Heusler Rh2MnGe / LAK / Rh spin moment 0.61 μB / Mn spin moment 3.96 μB